formula & symmetry & system & theory & change in total magnetization [μ_B] \\
\hline
CrP2O7 & P21 & neutral Cr vacancy, Cr-rich & r²SCAN+U & -2 \\